Calculated properties

Within r²SCAN+rVV10, In24IrAs7Se48 (space group P1) is found to have a magnetic moment of 0.00 μB per formula unit.
Within r²SCAN+rVV10, ScSn3 (space group Pm-3m) is found to have a magnetic moment of 0.00 μB per formula unit.
Within r²SCAN, Li2Mg5Ni3O10 (space group P1) is found to have a magnetic moment of 0.00 μB per formula unit.
Within r²SCAN, Be3As2 (space group P42/nmc) is found to have a magnetic moment of 0.00 μB per formula unit.